DFT results

compound & symmetry & functional & m*_DOS (electrons) [mₑ] & N_c at 300 K [cm⁻³] & CB1–CB2 separation [eV] & hole effective mass m_h* [mₑ] & density of states effective mass of holes [mₑ] & VB effective density of states at 300 K [cm⁻³] \\
\hline
Ba3P4 & Fdd2 & r2SCAN+rVV10 & 0.87 & 2e+19 & 0.00 & 0.96 & 0.91 & 2.2e+19 \\